Simulation summary

Calculations on AlCoY4 in C2/c, No. 15 with r2SCAN yield a volume of the conventional unit cell (24 atoms) of 634.1 Å³ and a volume per atom of 26.42 Å³.

With r²SCAN+rVV10, we obtain for PbTl2O2 in P-3m1, No. 164 a volume of the conventional unit cell of 103.6 Å³ and a number of formula units Z of 1.

With PBEsol, we obtain for PbNi2Co2U in Imm2, No. 44 a volume of the conventional unit cell (Z = 2) of 168.9 Å³.

With PBEsol+D3(BJ), we obtain for AlZn2SrGe in I4mm, No. 107 a volume of the conventional unit cell (10 atoms) of 190.5 Å³.

Calculations on FeKBr4 in I-42m, No. 121 with r²SCAN+U+rVV10 yield a volume of the conventional unit cell (12 atoms) of 415.8 Å³ and a volume per atom of 34.65 Å³.

With SevenNet-l3i5 (machine-learned potential), we obtain for ZnZr2La in P4/mmm, No. 123 a volume of the conventional unit cell (4 atoms) of 96.62 Å³.

With PBEsol, we obtain for bcc Nb a volume of the conventional unit cell of 35.03 Å³ and a number of atoms in the cell of 2.

Calculations on Rb5CsOTe2 in Cm, No. 8 with r2SCAN yield a volume of the conventional unit cell of 689.7 Å³ and a number of atoms in the cell of 18.

Calculations on Co3CdO4 in Cm, No. 8 with PBEsol (remark: not the ground state) yield a volume of the conventional unit cell (Z = 4) of 385.0 Å³.

With HSE06, we obtain for AlAs in P4_2/mnm, No. 136 a volume of the conventional unit cell of 191.9 Å³ and a number of formula units Z of 4.

Calculations on TbAu2Pb5 in Amm2 with r2SCAN yield a volume of the conventional unit cell (Z = 2) of 457.4 Å³ and a volume per atom of 28.59 Å³.

With HSE06, we obtain for wurtzite InSb a volume of the conventional unit cell (Z = 2) of 140.1 Å³ and a volume per atom of 35.04 Å³.

Calculations on C12H8MnN8 in P2_1, No. 4 with r²SCAN+rVV10 yield a volume of the conventional unit cell of 604.9 Å³ and a number of formula units Z of 2.

With r2SCAN, we obtain for Ga2Cu2ScCa in P-3m1, No. 164 a volume of the conventional unit cell (Z = 1) of 110.9 Å³.

With r2SCAN, we obtain for ZnCo in P2_1/m, No. 11 a volume of the conventional unit cell (Z = 2) of 48.68 Å³.

With r2SCAN, we obtain for InMg2O4 in P1, No. 1 a volume of the conventional unit cell (Z = 9) of 693.6 Å³ and a volume per atom of 11.01 Å³.

With vdW-DF-cx, we obtain for Zn2AuHf in Fm-3m, No. 225 a volume of the conventional unit cell (16 atoms) of 256.6 Å³.

Calculations on Ga4Sr3O9 in Cmm2, No. 35 with r²SCAN0 yield a volume of the conventional unit cell of 1376 Å³ and a number of formula units Z of 6.

Calculations on RuCrSbO7 in P-1, No. 2 with r²SCAN+U+rVV10 yield a volume of the conventional unit cell of 452.0 Å³ and a number of atoms in the cell of 40.

With vdW-DF-C09, we obtain for Cd4AuZr in P6/mmm, No. 191 a volume of the conventional unit cell of 118.2 Å³ and a number of formula units Z of 1.

With r²SCAN+U, we obtain for Co3NiCa4Si8O24 in P1, No. 1 a volume of the conventional unit cell of 443.2 Å³, a number of atoms in the cell of 40 and a volume per atom of 11.08 Å³.

Calculations on HfMnSb2 in P-3m1, No. 164 with PET-OMat-S (machine-learned potential) yield a volume of the conventional unit cell (Z = 1) of 89.21 Å³.

Calculations on PtMo in Pmma, No. 51 with N12 yield a volume of the conventional unit cell (Z = 2) of 59.90 Å³.

With MACE-MPA-0 (machine-learned potential), we obtain for hexagonal TaSi2 a volume of the conventional unit cell (Z = 3) of 130.2 Å³.